rhombohedral Mn2O3 (R-3) by r²SCAN+U => unit cell volume (hexagonal axes) 308.1 Å³, number of atoms in the cell 30, volume per atom 10.27 Å³
orthorhombic Ca3Cu4 (Cmcm) by r²SCAN => unit cell volume (28 atoms) 584.1 Å³
hexagonal ScGaO3 (P6_3/mmc) by PBEsol => unit cell volume (Z = 2) 109.9 Å³
Rb4Pt3S5 (P63/mcm) by r²SCAN => unit cell volume 1300 Å³, number of formula units Z 4, volume per atom 27.09 Å³